First-principles data

With r2SCAN, we obtain for Ca2YPd9 intermetallic [P4/mmm] a nearest neighbours (Pd–Pd) of 2.88 Å, a nearest neighbours (Y–Pd) of 2.88 Å and a nearest neighbours (Ca–Pd) of 2.89 Å.

With r2SCAN, we obtain for CaY3Ru [C2/m] a field gradient Vzz (Ca) of 1.83 ×10²¹ V/m², a field gradient's asymmetry (Ca) of 0.19, a quadrupole coupling size (Ca) of 1.80 MHz, a highest NQR line (Ca) of 0.385 MHz, a field gradient Vzz (Ru) of 6.28 ×10²¹ V/m² and a field gradient's asymmetry (Ru) of 0.86.